Simulation summary

tetragonal KRuF₂Cl₂ [No. 123] | DFT (LDA) (remark: another spin order may be lower) | magnetic moment 0.99 μB/formula unit
monoclinic Cu₂MgMn₄(PO₄)₆ [No. 5] | r²SCAN+U | magnetic moment 14.00 μB/formula unit
rhombohedral KIn₂Sb₂ [No. 166] | r²SCAN+rVV10 | magnetic moment 0.00 μB/formula unit
K2NiF4-type Rb₂ZnF₄ [No. 139] | DFT-PBE | magnetic moment 0.00 μB/formula unit
tetragonal CuBe₂GaS₄ [No. 82] | DFT-r2SCAN | magnetic moment 0.00 μB/formula unit
tetragonal CaCoMnGe₂ [No. 119] | DFT (LDA) | magnetic moment 2.19 μB/formula unit
orthorhombic MgCd₂S₃ [No. 36] | r²SCANh | magnetic moment 0.00 μB/formula unit
tetragonal GaAl₃N₄ [No. 121] | DFT-r2SCAN | magnetic moment 0.00 μB/formula unit
tetragonal Sr₂RuTaO₆ [No. 123] | DFT-HSE06 | magnetic moment 1.12 μB/formula unit
cubic KLi₄Ag₃Cl₁₂ [No. 204] | DFT-r2SCAN | magnetic moment 2.0 μB/formula unit
hexagonal Sr₂MnTiO₆ [No. 194] | DFT-r2SCAN | magnetic moment 0.00 μB/formula unit
perovskite CuSeO₃ [No. 62] | DFT-r2SCAN | magnetic moment 1.0 μB/formula unit
tetragonal FePd₄In₅ [No. 123] | DFT-PBEsol (remark: another spin order may be lower) | magnetic moment 1.76 μB/formula unit
CaCu2Ga3 [P6/mmm] | DFT-r2SCAN | magnetic moment 0.00 μB/formula unit
Cu4Ga5Al [P-3m1] | DFT-r2SCAN | magnetic moment 0.00 μB/formula unit
orthorhombic LaPb₂Bi₂ [No. 63] | r²SCAN+rVV10 | magnetic moment 0.00 μB/formula unit
orthorhombic Mg₂CoO₃F [No. 62] | DFT-r2SCAN | magnetic moment 0.00 μB/formula unit
SrFeCdBi [I4/mmm] | DFT-PBEsol | magnetic moment 0.00 μB/formula unit
Ca2NiCuH6 [Fm-3m] | DFT-r2SCAN | magnetic moment 0.00 μB/formula unit
SrZn2Si2 [I4/mmm] | DFT-r2SCAN | magnetic moment 0.00 μB/formula unit
tetragonal Na₇CuTa₄Sb₄O₂₄ [No. 81] | DFT-r2SCAN | magnetic moment 0.00 μB/formula unit
Ti4ReOs3 [Im-3m] | DFT-r2SCAN | magnetic moment 0.00 μB/formula unit
tetragonal Na₂CuF₄ [No. 139] | DFT-r2SCAN | magnetic moment 0.00 μB/formula unit
orthorhombic Fe₄GaAl₃ [No. 47] | DFT-r2SCAN | magnetic moment 0.00 μB/formula unit